Calculated properties

HSE06 gives cubic CsFeO<sub>2</sub> (Fd-3m) a computed direct gap E<sub>g</sub>^dir of 5.07 eV. HSE06 gives cubic NaCaHgSb (F-43m) a computed direct gap E<sub>g</sub>^dir of 0.67 eV, a computed electronic band gap E<sub>g</sub> with SOC included of 0.43 eV and a computed E<sub>g</sub>^dir (with SOC) of 0.43 eV.